First-principles data

IrGaSn2 (space group No. 64)
functional: r2SCAN
volume of the unit cell (32 atoms): 665.9 Å³

Ni2PtAuBi6 (space group No. 6)
functional: HSE06
volume of the unit cell (Z = 1): 238.1 Å³

KMgBiH6 (space group No. 156)
functional: PBEsol
unit-cell volume (9 atoms): 132.3 Å³

MgSc2Pt2 (space group No. 127)
functional: TM
conventional cell volume (Z = 2): 188.7 Å³

TiAuZnIn (space group No. 216)
functional: PET-OMAD-S (machine-learned potential)
cell volume V: 272.4 Å³
number of atoms in the cell: 16

KLaSn2O6 (space group I-42m)
functional: LDA
unit-cell volume: 255.6 Å³
number of atoms in the cell: 20

K2Na2SiO4 (space group No. 12)
functional: LDA
unit cell volume (Z = 2): 233.5 Å³
volume per atom: 12.97 Å³

Cs4Pb4I3Cl9 (space group No. 6)
functional: r2SCAN
cell volume (20 atoms): 748.1 Å³